{"compound": "rhombohedral MgHg₄S₃Te₂", "space_group": "No. 160", "method": "PET-OMat-S (machine-learned potential)", "cell volume (hexagonal axes, 30 atoms) [Å³]": 909.5}
{"compound": "cubic SnF₄", "space_group": "No. 217", "method": "rev-vdW-DF2", "remark": "doubtful: two programs disagree under rev-vdW-DF2", "volume of the conventional unit cell (10 atoms) [Å³]": 138.6, "volume per atom [Å³]": 13.86}
{"compound": "MgZrPdGa", "space_group": "F-43m", "method": "DFT-r2SCAN", "unit-cell volume [Å³]": 281.8, "number of atoms in the cell": 16}
{"compound": "monoclinic AlB₃Sb₃As", "space_group": "No. 6", "method": "SevenNet-l3i5 (machine-learned potential)", "cell volume [Å³]": 155.4, "number of atoms in the cell": 8}
{"compound": "orthorhombic Pb₂Sn₂STe₃", "space_group": "No. 47", "method": "AM05", "unit-cell volume [Å³]": 246.1, "number of formula units Z": 1}
{"compound": "monoclinic C₂₀H₁₈", "space_group": "No. 5", "method": "rVV10", "unit cell volume [Å³]": 661.0, "number of atoms in the cell": 76, "volume per atom [Å³]": 8.697}
{"compound": "tetragonal SrAu₂Al₂", "space_group": "No. 129", "method": "r2SCAN+SOC", "unit cell volume (10 atoms) [Å³]": 210.6}
{"compound": "rhombohedral SrBaF₄", "space_group": "No. 166", "method": "DFT-r2SCAN", "volume of the unit cell (hexagonal axes, 18 atoms) [Å³]": 323.4}
{"compound": "BaSrNBr", "space_group": "R3m", "method": "PET-MAD-S 1.6 (machine-learned potential)", "cell volume V (hexagonal axes, Z = 3) [Å³]": 323.0}
{"compound": "G-phase Sc₆Co₁₆Si₇", "method": "DFT-r2SCAN", "unit cell volume (Z = 4) [Å³]": 1467}
{"compound": "rhombohedral BaV₂As₂O₁₁", "space_group": "No. 166", "method": "DFT-HSE06", "unit cell volume (hexagonal axes) [Å³]": 677.6, "number of formula units Z": 3}
{"compound": "tetragonal SnReF₈", "space_group": "No. 123", "method": "DFT-HSE06", "conventional cell volume (10 atoms) [Å³]": 134.5, "volume per atom [Å³]": 13.45}
{"compound": "rhombohedral Ca₃Ta₂O₈", "space_group": "No. 166", "method": "MS-B86bl", "unit-cell volume (hexagonal axes) [Å³]": 588.0, "number of formula units Z": 3, "volume per atom [Å³]": 15.08}
{"compound": "tetragonal TiVCo₂Sb₂", "space_group": "No. 115", "method": "TM", "unit cell volume [Å³]": 97.19, "number of atoms in the cell": 6}
{"compound": "wurtzite MgTe", "method": "DFT-PBEsol", "unit cell volume [Å³]": 133.7, "number of formula units Z": 2}
{"compound": "tetragonal Rb₃YF₆", "space_group": "No. 139", "method": "DFT-r2SCAN", "unit cell volume [Å³]": 469.6, "number of formula units Z": 2}
{"compound": "CaMg3SiN4", "space_group": "I41/a", "method": "DFT-r2SCAN", "unit-cell volume (Z = 16) [Å³]": 1737}
{"compound": "orthorhombic CaYAgTe₃", "space_group": "No. 63", "method": "BEEF-vdW", "cell volume [Å³]": 734.8, "number of atoms in the cell": 24, "volume per atom [Å³]": 30.62}
{"compound": "tetragonal InAgSe₂", "space_group": "No. 113", "method": "DFT-PBEsol", "volume of the conventional unit cell (Z = 2) [Å³]": 184.0}
{"compound": "SnGeSi", "space_group": "Imm2", "method": "CHGNet 0.3.0 (machine-learned potential)", "remark": "doubtful: it relaxed to a cell whose proportions differ from the given one's by over 8%", "unit-cell volume (Z = 4) [Å³]": 316.3, "volume per atom [Å³]": 26.36}
{"compound": "rhombohedral Ga₄Al₂N₃As₂P", "space_group": "No. 146", "method": "DFT-r2SCAN", "conventional cell volume (hexagonal axes, 36 atoms) [Å³]": 575.2}
{"compound": "Nd7Pt3", "space_group": "P63mc", "method": "DFT-r2SCAN", "cell volume [Å³]": 579.6, "number of formula units Z": 2}
{"compound": "orthorhombic K₄Pd₂H₆BrCl", "space_group": "No. 44", "method": "PET-OMat-S (machine-learned potential)", "unit cell volume (Z = 2) [Å³]": 563.7}
{"compound": "tetragonal Sr₄La₂AlInO₂", "space_group": "No. 139", "method": "DFT-PBEsol", "volume of the conventional unit cell [Å³]": 521.1, "number of formula units Z": 2}
{"compound": "monoclinic Si₂C₃", "space_group": "No. 12", "method": "Tersoff (force field)", "remark": "doubtful: it relaxed to a cell whose proportions differ from the given one's by over 8%", "volume of the unit cell [Å³]": 190.7, "number of atoms in the cell": 20}
{"compound": "monoclinic Sn₂SiC", "space_group": "No. 8", "method": "GAM", "cell volume [Å³]": 178.9, "number of atoms in the cell": 8, "volume per atom [Å³]": 22.36}
{"compound": "cubic CaTcO₃", "space_group": "No. 221", "method": "DFT-r2SCAN", "cell volume V [Å³]": 60.10, "number of atoms in the cell": 5, "volume per atom [Å³]": 12.02}
{"compound": "Cs2SrMnBr6", "space_group": "P-3m1", "method": "PET-OMat-S (machine-learned potential)", "unit cell volume [Å³]": 410.6, "number of atoms in the cell": 10}
{"compound": "tetragonal TiNbMn₂", "space_group": "No. 123", "method": "DFT-PBEsol", "cell volume [Å³]": 53.11, "number of atoms in the cell": 4}
{"compound": "SnPb2CGe2", "space_group": "I-4m2", "method": "MACE-MPA-0 (machine-learned potential)", "unit cell volume (12 atoms) [Å³]": 313.6}
{"compound": "rhombohedral CsNi₃Ge₂Si₂", "space_group": "No. 166", "method": "DFT-PBEsol", "unit cell volume (hexagonal axes, 48 atoms) [Å³]": 908.2}
{"compound": "K2NiF4-type Ba₂ZrO₄", "method": "HSE06+D3", "unit cell volume (14 atoms) [Å³]": 228.5}